cesium strontium bromide (Pnma, No. 62)
functional: PET-OMat-S (machine-learned potential)
unit cell volume: 848.5 Å³
number of formula units Z: 4

NaHf2N3 (P-3m1, No. 164)
functional: r²SCAN
volume of the unit cell (Z = 1): 75.54 Å³
volume per atom: 12.59 Å³

Ba3WO5Cl2 (Imm2)
functional: r²SCAN
unit cell volume (Z = 2): 451.2 Å³

K3Cr(O2)4 (I-42m)
functional: r²SCAN+U
conventional cell volume (Z = 2): 338.9 Å³

Ir7Ga (Fm-3m, No. 225)
functional: PBEsol
cell volume V (32 atoms): 449.0 Å³

Hf3S2Se3Te (P3m1, No. 156)
functional: LDA
unit cell volume (Z = 1): 207.3 Å³
volume per atom: 23.04 Å³

SrAgF4 (I4/mcm, No. 140)
functional: PBEsol
unit cell volume: 366.8 Å³
number of atoms in the cell: 24

zinc-blende BP (F-43m)
functional: PET-OMAD-S (machine-learned potential)
volume of the unit cell: 92.28 Å³
number of formula units Z: 4

NiAl3 (Pnma)
functional: PBEsol
unit cell volume (Z = 4): 229.8 Å³
volume per atom: 14.37 Å³

GaSiP (R3m, No. 160)
functional: HSE06
unit cell volume (hexagonal axes): 365.4 Å³
number of atoms in the cell: 18

ScAlN2 (R-3m)
functional: PBE
unit cell volume (hexagonal axes): 119.6 Å³
number of formula units Z: 3

WZrSiGe (Pmm2, No. 25)
functional: PET-MAD-S 1.6 (machine-learned potential)
remark: doubtful: it relaxed to a cell whose proportions differ from the given one's by over 8%
volume of the unit cell: 135.9 Å³
number of atoms in the cell: 8

IrAl7 (Cmmm, No. 65)
functional: LDA
cell volume V: 236.3 Å³
number of atoms in the cell: 16

Zn7Rh (Fm-3m, No. 225)
functional: r²SCAN
cell volume V: 438.7 Å³
number of formula units Z: 4

ZnMg (R-3m, No. 166)
functional: HSE06
unit cell volume (hexagonal axes, 12 atoms): 228.8 Å³

B1 calcium sulfide
functional: r²SCAN
unit cell volume: 184.5 Å³
number of formula units Z: 4

rhombohedral antimony telluride (R-3m, No. 166)
functional: rev-vdW-DF2
unit cell volume (hexagonal axes, Z = 3): 491.2 Å³
volume per atom: 32.75 Å³

Y3CuAl3Si2 (P-62m, No. 189)
functional: r²SCAN
conventional cell volume (Z = 1): 172.3 Å³
volume per atom: 19.15 Å³

D022 Pd3Ta (I4/mmm)
functional: EAM (force field)
volume of the unit cell: 125.9 Å³
number of atoms in the cell: 8
volume per atom: 15.73 Å³

Bi2GaSnTe6 (Cm, No. 8)
functional: r²SCAN+rVV10
cell volume V (20 atoms): 679.4 Å³

Ba2Zr3Ir7Pt2Al5 (Amm2, No. 38)
functional: r²SCAN
cell volume V: 1392 Å³
number of formula units Z: 4

Na2Cd (Ibam, No. 72)
functional: r²SCAN+rVV10
cell volume: 1082 Å³
number of formula units Z: 12

NaZn2BO4 (I-42m)
functional: r²SCAN
unit-cell volume (Z = 2): 159.5 Å³
volume per atom: 9.970 Å³

HfSiC2 (P63mc, No. 186)
functional: SevenNet-0 (machine-learned potential)
conventional cell volume (Z = 2): 104.1 Å³